DFT results

We ran WC on Ga3AlSb4 in R3m and found that its volume of the unit cell (hexagonal axes) is 702.6 Å³ and its number of atoms in the cell is 24.

We ran r2SCAN on alpha-PbO2-type GeO2 in Pbcn and found that its volume of the conventional unit cell (12 atoms) is 110.0 Å³ and its volume per atom is 9.171 Å³.

When Cr₂ThO₆ in C2/m, no. 12 is calculated with r2SCAN, the volume of the unit cell is 215.3 Å³, the number of atoms in the cell is 18 and the volume per atom is 11.96 Å³.

When AgInTe₂ in Pmc2₁, no. 26 is calculated with r2SCAN+rVV10, the unit cell volume is 267.3 Å³ and the number of atoms in the cell is 8.